Calculations on CoGa2Se4 (P-3m1) with r2SCAN+rVV10 yield a quadrupole coupling size (Ga) of 23.4 MHz and a highest NQR line (Ga) of 11.7 MHz.
With r2SCAN+rVV10, we obtain for Y3InS (Pnma) a quadrupole coupling size (S) of 1.37 MHz and a highest NQR line (S) of 0.697 MHz.
With r2SCAN, we obtain for Sr2PdAu3Al4 (P-4m2) a quadrupole coupling size (Pd) of 125 MHz and a highest NQR line (Pd) of 37.5 MHz.
Calculations on Ti<sub>2</sub>VAg (P4/mmm) with r2SCAN yield a quadrupole coupling size (V) of 6.85 MHz, a highest NQR line (V) of 1.47 MHz, a field gradient Vzz (Ag) of -9.97 ×10²¹ V/m² and a field gradient's asymmetry (Ag) of 0.00.
With r2SCAN+rVV10, we obtain for CsAcMnTe<sub>3</sub> (P2<sub>1</sub>/m) a quadrupole coupling size (Mn) of 17.8 MHz, a highest NQR line (Mn) of 5.17 MHz, a field gradient Vzz (Ac) of 10.3 ×10²¹ V/m² and a field gradient's asymmetry (Ac) of 0.00.
With r2SCAN, we obtain for Sr<sub>2</sub>Ga<sub>7</sub>Ge (P-4m2) a quadrupole coupling size (Ge) of 46.8 MHz and a highest NQR line (Ge) of 7.79 MHz.
Calculations on C<sub>13</sub>H<sub>9</sub>BrF<sub>5</sub>N (Pc) with r2SCAN+rVV10 yield a quadrupole coupling size (Br) of 58.3 MHz and a highest NQR line (Br) of 30.5 MHz.
Calculations on Au<sub>3</sub>GeBi<sub>2</sub> (Imm2) with r2SCAN yield a quadrupole coupling size (Bi) of 140 MHz and a highest NQR line (Bi) of 23.3 MHz.